First-principles data

Formula  Space group  Case  Method  Remark  Result
C₂₀H₁₆Cl₂N₄O₈Pt  No. 2  -  r2SCAN+rVV10  -  formation energy -0.06 eV per atom
Ba₃Pt₇Sn₂  No. 166  -  r²SCAN  -  volume 21.9 Å³ per atom
PdPtB  No. 43  -  r²SCAN  -  states at Fermi level with spin-orbit coupling 0.28 per eV per atom
AuGaTe₃  No. 2  -  r2SCAN+rVV10  -  nearest neighbours (Ga–Te) 2.59 Å; nearest neighbours (Au–Te) 2.68 Å
C₁₂H₁₂Br₂N₈  No. 15  -  r2SCAN+SOC  -  r2SCAN gap with the coupling 3.46 eV
PbUSn₂S₆  No. 146  -  r2SCAN+rVV10  -  volume 26.4 Å³ per atom
Ba₂Mg₂SiGe  No. 26  -  MACE-MPA-0 (machine-learned potential)  -  volume 28.6 Å³ per atom
ZrSn₂S₂Se₄  No. 8  two-dimensional (2D) nanosheet, number of layers: 1  r2SCAN+D3(BJ)  -  cleavage energy 0.30 J/m²
BaBiCuS₃  No. 63  at the lattice parameters of BaYCuS₃  HSE  -  computed band gap 2.45 eV
Sc₃Mg₄Al  No. 71  -  GGA-PBEsol  -  density 2.50 g/cm³; energy above competing phases 29 meV/atom; states at Fermi level 0.72 per eV per atom
SrPdP  No. 194  (101̄2) surface, terminated by PdP over 2 Sr  r²SCAN  -  outer atoms move out from slab middle (Pd) -0.06 Å; outer atoms move out from slab middle (P) -0.22 Å
TiCuB  No. 164  biaxial ε∥ = +1.5%, (0001) plane  r²SCAN  -  energy relative to the unstrained cell 4.904 meV/atom; mean in-plane stress, positive in tension 4.610 GPa
LiNbO3-type ZnGeO₃  -  substitutional Li on the Zn site, growth conditions most conducive to defect formation  r2SCAN with HSE06 band edges  further charges may be stable  formation energy with Fermi level in mid gap 0.81 eV
Zn2V2O7  P-1  -  r²SCAN  -  nearest neighbours (V–O) 1.65 Å; nearest neighbours (Zn–O) 1.96 Å
AgCo₂F₁₂  No. 2  -  r2SCAN+U+rVV10  -  magnetisation 0.58 T
TaMnIrZn  No. 119  -  r²SCAN  -  elastic constant (C11) 339 GPa; elastic constant (C12) 69.6 GPa; elastic constant (C13) 173 GPa; elastic constant (C33) 241 GPa; elastic constant (C44) 121 GPa; elastic constant (C66) 6.3 GPa
Pt₇Al₂Sn  No. 139  -  r²SCAN  -  bulk modulus 199 GPa
Ca3Ga2O6  I4/mmm  (100) surface  r²SCAN  -  surface energy 0.99 J/m²
Ra(100) [Im3̄m]/Ga₂O₃(011̄2) [R3̄c]  -  -  r2SCAN+rVV10  -  shortest distance across 2.60 Å; interface dipole -1.69 eV
C₁₅H₁₇NO₂  No. 2  -  r2SCAN+rVV10  -  electrons per atom (filled shells, N 2p) 3.1; band centre from the valence band top (filled shells, N 2p) -6.43 eV
Y₆ScInN₈  No. 10  -  GGA-PBEsol  -  formation energy -1.64 eV per atom
Sr₂SeH₂  No. 139  at the lattice parameters of Sr₂TeH₂  DFT-LDA  -  mean electronic relative permittivity 5.195; long-wavelength refractive index (mean over directions) 2.279; birefringence (extraordinary less ordinary index) 0.004
Ca2VN3  C2/c  -  r²SCAN  without LO-TO splitting  highest zone-center phonon 944 cm⁻¹
MgBeSn₂As₄  No. 82  at T = 300 K  r2SCAN+rVV10  -  frequency below which heat is carried (50%) 40 cm-1; frequency below which heat is carried (90%) 90 cm-1
MgBiO3  R-3  -1% biaxial strain in the (10-10) plane  MACE-MPA-0 (machine-learned potential)  -  energy relative to the unstrained cell 1.932 meV/atom; mean in-plane stress, positive in tension -2.235 GPa
Ag₃VS₄  No. 31  holes  HSE06+SOC  -  Seebeck coefficient at 600 K (doping 1e+18 per cm³) 596 μV/K; Seebeck coefficient at 600 K (doping 1e+19 per cm³) 400 μV/K; Seebeck coefficient at 600 K (doping 1e+20 per cm³) 214 μV/K; Seebeck coefficient at 600 K (doping 1e+21 per cm³) 71 μV/K
Cd₄ZnHgSe₅Te  No. 8  uniaxial strain ∥ [001]: +3%, transverse dimensions constant  HSE  -  computed band gap 0.83 eV
CdS₀.₅₆₂₅Te₀.₄₃₇₅/ZnTe heterostructure, (001) orientation, at the in-plane lattice constant of GaSb  -  -  HSE06+SOC  -  electron barrier from the first layer into the second 1.105 eV; hole barrier from the first layer into the second -0.455 eV; computed first layer's gap 1.308 eV; computed second layer's gap 1.959 eV
BaInBi4  F-43m  -  r2SCAN+rVV10  -  wavelength (dip in reflectance) 620 nm; reflectance (dip in reflectance) 60 %
K₃ScU₂O₉  No. 164  -  r²SCAN  -  energy above hull 6 meV/atom; cohesive energy 5.97 eV/atom; density 5.85 g/cm³; formation energy with spin-orbit coupling -3.130 eV/atom
SrAcAl₃O₇  No. 35  at T = 300 K  r²SCAN  -  lattice thermal conductivity 3.8 W/(m K); isotopically pure lattice thermal conductivity 3.8 W/(m K); lattice thermal conductivity in 100 nm grains 2.5 W/(m K); lattice thermal diffusivity 1.8 mm²/s; isochoric heat capacity 2.13 MJ/(m³ K); heat capacity weighted anharmonic linewidth percent of frequency 2.0
Sc₂TiZn  No. 123  -  r²SCAN  -  interband ε2 (3 eV) 11; interband ε2 (5 eV) 5.1